Computed values

monoclinic Tl$_3$Na$_2$Br$_5$ (C2/m, No. 12) was studied in r²SCAN+rVV10, where its V$_{zz}$(Na) equals -0.27 ×10²¹ V/m², its electric field gradient asymmetry η at the sodium nucleus equals 0.76, its magnitude of the Na quadrupole coupling constant equals 0.673 MHz and its maximum sodium nuclear quadrupole resonance (NQR) frequency equals 0.368 MHz.